r2SCAN meta-GGA gives Sr2Ir3PtSi4 [P-4m2] a states at Fermi level with spin-orbit coupling of 0.41 per eV per atom.